Task: estimate the r²SCAN+SOC result for Rh3Ag2Sb in P-3m1 (-2.4% biaxial strain in the (0001) plane).
Answer: volume 15.4 Å³/atom

Task: estimate the r²SCAN result for the (110) surface of Nb3B2 in P4/mbm (ending in B over Nb2B2).
Answer: work function 4.76 eV
As measured, Nb3B2 (P4/mbm) has a work function of 3.3 eV (thermionic emission).

Q: What does PET-MAD-S 1.6 (machine-learned potential) give for trigonal RaInO6I in P312 (remark: without LO-TO splitting)?
A: The highest zone-center phonon frequency is 646 cm-1.

Q: What does r²SCAN give for cubic ZrMoFe4 in F-43m?
A: The elastic constant (C11) is 268 GPa, the elastic constant (C12) is 106 GPa and the elastic constant (C44) is 99.5 GPa.

Task: estimate the r²SCAN result for tetragonal Ba4Pd4Ga in P4_2/n.
Answer: resistivity times mean free path along worst axis 37.3 ×10⁻¹⁶ Ω m²

Task: estimate the r²SCAN result for rhombohedral K6NpO6 in R-3.
Answer: volume 18.8 Å³/atom

Task: estimate the PET-OMAD-S (machine-learned potential) result for ZnCd2SeTe2 in P3m1.
Answer: formation energy -0.40 eV/atom

Task: estimate the HSE result for V on Ti's site in Ti2O(PO4)2 in P-1 (site 2i at 0.14 0.38 0.31).
Answer: transition level above valence band (+1/0) 2.33 eV, transition level below conduction band (+1/0) 2.47 eV, transition level above valence band (0/-1) 3.43 eV and transition level below conduction band (0/-1) 1.37 eV

Task: estimate the r²SCAN+rVV10 result for SrTeS3 in Pna21 (at 300 K).
Answer: lattice thermal conductivity within one 100 nm grain (a) 0.63 W/(m K), lattice thermal conductivity within one 100 nm grain (b) 0.50 W/(m K) and lattice thermal conductivity within one 100 nm grain (c) 0.55 W/(m K)

Task: estimate the r²SCAN result for ScNiIn in Pmma.
Answer: spread of the superconducting gap over the Fermi surface in r2SCAN 41 %, coherence length without defects in r2SCAN 189 nm, London penetration depth without defects in r2SCAN 78 nm, product of λ and the phonons' mean square energy 160 meV² and logarithmic mean energy of the phonons that couple in r2SCAN 13.1 meV

Task: estimate the HSE result for tetragonal La2MnCdAs2O2 in P-4m2.
Answer: calculated least direct gap 1.84 eV

Q: What does r²SCAN give for L10 CuAu(001) surface in P4/mmm (outermost layer Au, subsurface Cu)?
A: The work function is 4.91 eV.